DFT results

When Y on Hf's site next to interstitial Cu in monoclinic HfO2 (space group P21/c) is calculated with HSE06 (remark: shallow levels aren't counted), the max. stable charge state is 2 e and the min. stable charge state is -2 e.
When Mg on Al's site next to Zr on Al's site in wurtzite AlN (space group P63mc) is calculated with HSE06 (remark: shallow levels aren't counted), the max. stable charge state is 1 e and the min. stable charge state is -1 e.
When a Si<sub>C</sub>-V<sub>C</sub> pair in 4H-SiC is calculated with HSE06 (remark: Si_C–v_C can rearrange into a lower defect; shallow levels aren't counted), the max. stable charge state is 2 e.